Computed values

r2SCAN meta-GGA gives CaIn3 in Pm-3m a unit-cell volume of 102.8 Å³, a number of atoms in the cell of 4 and a volume per atom of 25.71 Å³. DFT (PBE) gives HfTi2Ta3N6 in Pmm2 a unit cell volume (Z = 1) of 127.0 Å³ and a volume per atom of 10.59 Å³. PET-OMAD-S (machine-learned potential) predicts that CsYCdBr6 in P312 has a unit cell volume (9 atoms) of 354.8 Å³. DFT (PBEsol) predicts that GeZr2O6 in I4/mmm has a cell volume V (Z = 2) of 186.5 Å³. r2SCAN meta-GGA predicts that La8RhAu5 in I-4 has a cell volume V (28 atoms) of 810.6 Å³. r²SCAN+rVV10 predicts that InGaZnO4 in R3m has a volume of the unit cell (hexagonal axes) of 242.6 Å³ and a number of atoms in the cell of 21. r2SCAN meta-GGA predicts that Mg2Si2PAs3 in P1 has a conventional cell volume of 181.5 Å³ and a number of atoms in the cell of 8. r²SCAN+rVV10 gives YMg3P3 in P-31m a volume of the conventional unit cell of 307.2 Å³, a number of atoms in the cell of 14 and a volume per atom of 21.94 Å³. SevenNet-l3i5 (machine-learned potential) predicts that MgTaIr2 in P4/mmm has a unit cell volume of 65.45 Å³ and a number of formula units Z of 1. TM gives Hf2TiNbN4 in P2/m a unit cell volume of 86.66 Å³ and a number of atoms in the cell of 8. vdW-DF-cx gives Si2Te in Cmcm a volume of the unit cell of 303.7 Å³, a number of formula units Z of 4 and a volume per atom of 25.31 Å³. DFT (PBEsol) gives Sc3Ag2 in P-3m1 a conventional cell volume (Z = 1) of 109.4 Å³.